1. CdS in R3m, at 300 K: r²SCAN+rVV10 median heat-carrier MFP 100 nm, median group velocity of heat-carrying phonons 1.7 km s⁻¹, median phonon scattering time for heat-carrying modes 48 ps